{"compound": "m-HfO₂", "system": "Al atom occupying a Hf lattice site adjacent to a Si atom occupying a Hf lattice site (Al_Hf–Si_Hf)", "method": "PBE0", "remark": "some electrons of Al_Hf–Si_Hf(-3) may be the host's own", "transition level above valence band (-1/-3) [eV]": 5.64}
{"compound": "AgNi₄Zr", "space_group": "No. 216", "method": "DFT-r2SCAN", "states at the Fermi level [per eV per atom]": 0.61}